DFT results

Rb2TiHF7 (P21/m) / r²SCAN / electric field gradient Vzz at Ti 1.83 ×10²¹ V/m² / asymmetry parameter of the electric field gradient at Ti 0.13 / absolute value of the nuclear quadrupole coupling constant of titanium 10.9 MHz / highest pure quadrupole resonance frequency of titanium 2.34 MHz / electric field gradient Vzz at H 3.07 ×10²¹ V/m² / asymmetry parameter of the electric field gradient at H 0.01
Sc3MnGa3Ge2 (P-62m) / r²SCAN / electric field gradient Vzz at Sc -0.95 ×10²¹ V/m² / asymmetry parameter of the electric field gradient at Sc 0.22 / absolute value of the nuclear quadrupole coupling constant of scandium 5.06 MHz / highest pure quadrupole resonance frequency of scandium 1.08 MHz / electric field gradient Vzz at Ga -7.33 ×10²¹ V/m² / asymmetry parameter of the electric field gradient at Ga 0.34
C5H9GdN2O8 (C2221) / r2SCAN+rVV10 / electric field gradient Vzz at N -5.12 ×10²¹ V/m² / asymmetry parameter of the electric field gradient at N 0.47 / absolute value of the nuclear quadrupole coupling constant of nitrogen 2.53 MHz / highest pure quadrupole resonance frequency of nitrogen 2.19 MHz / electric field gradient Vzz at Gd 9.36 ×10²¹ V/m² / asymmetry parameter of the electric field gradient at Gd 0.62
CoTaTe3 (P21/m) / r2SCAN+rVV10 / electric field gradient Vzz at Co 2.07 ×10²¹ V/m² / asymmetry parameter of the electric field gradient at Co 0.55 / absolute value of the nuclear quadrupole coupling constant of cobalt 21.0 MHz / highest pure quadrupole resonance frequency of cobalt 4.36 MHz / electric field gradient Vzz at Ta -8.09 ×10²¹ V/m² / asymmetry parameter of the electric field gradient at Ta 0.76